Calculated properties

Calculations on LaMgBiO [P4/nmm] with DFT-HSE06 yield a volume of the unit cell (Z = 2) of 188.5 Å³.

Calculations on B1 lead sulphide with DFT-PBEsol yield a volume of the unit cell of 204.8 Å³ and a number of formula units Z of 4.

Calculations on LiTh2AlSi2 [P-6m2] with DFT-r2SCAN yield a volume of the unit cell (6 atoms) of 128.5 Å³.

Calculations on ReSSe [P-6m2] with PBE+D3(BJ) yield a volume of the unit cell of 107.1 Å³, a number of formula units Z of 2 and a volume per atom of 17.85 Å³.

With WC, we obtain for TaB [Fm-3m] a volume of the unit cell (8 atoms) of 95.36 Å³.

With DFT-PBEsol, we obtain for PbCdSSe [P63mc] a volume of the unit cell of 250.3 Å³ and a number of atoms in the cell of 8.

With DFT-PBEsol, we obtain for MgHgSe2 [P3m1] a volume of the unit cell of 110.3 Å³, a number of formula units Z of 1 and a volume per atom of 27.58 Å³.

Calculations on Magnéli phase V5O9 with optB88-vdW yield a volume of the unit cell (28 atoms) of 282.0 Å³.

Calculations on FePt4Pd [P4/mmm] with EAM (force field) yield a volume of the unit cell (6 atoms) of 85.03 Å³.

Calculations on GaAl4N5 [I4/m] with PET-OMat-S (machine-learned potential) yield a volume of the unit cell of 173.6 Å³ and a number of formula units Z of 2.

With DFT (LDA), we obtain for ordered In0.4Ga0.6P0.2As0.8 [R3m] a volume of the unit cell (hexagonal axes) of 715.1 Å³ and a number of atoms in the cell of 30.

With DFT-r2SCAN, we obtain for PbSb2O6-type strontium metaantimonate [P-31m] a volume of the unit cell of 130.8 Å³ and a number of atoms in the cell of 9.